Calculated properties

Task: estimate the a fit to the RPA's screening (on r2SCAN's bands) result for SrSiO3 in Pm-3m.
Answer: inverse range of the screening 1.56 Å⁻¹

Task: estimate the a fit to the RPA's screening (on r2SCAN's bands) result for LiBiS₂ in Cmme.
Answer: inverse range of the screening 1.20 Å⁻¹